Calculated properties

trigonal In2Ga2STe3 (space group P3m1) by r2SCAN+D3(BJ) -> electron effective mass m* 0.14 mₑ